First-principles data

r2SCAN predicts that Ni2PdIn (P4/mmm) has a conventional cell volume of 55.37 Å³ and a number of atoms in the cell of 4.
revPBE predicts that perovskite potassium trifluorocuprate(II) (I4/mcm) has a unit cell volume of 310.2 Å³, a number of atoms in the cell of 20 and a volume per atom of 15.51 Å³.
MACE-MPA-0 (machine-learned potential) gives Y3GaO (Cmcm) a unit cell volume (Z = 4) of 423.8 Å³.
PET-OMAD-S (machine-learned potential) predicts that LaScGe (I4/mmm) has a unit-cell volume (12 atoms) of 297.4 Å³ and a volume per atom of 24.78 Å³.